First-principles data

We ran r2SCAN on SmNiGe₃ in No. 65 and found that its electrical resistivity along the a axis at 300 K is 21 μΩ-cm, its ρ (I ∥ b) at 300 K is 86 μΩ-cm and its electrical resistivity along the c axis at 300 K is 24 μΩ-cm.
When Hf₆NiSb₂ in No. 189 is calculated with PBEsol + spin-orbit coupling, the electrical resistivity along the a axis at 300 K is 200 μΩ-cm and the electrical resistivity along the c axis at 300 K is 18 μΩ-cm.